Formula  Space group  System  Method  Specific surface energy [J m-2]
Co5Pt  R-3m  (01-12) surface  r2SCAN  2.24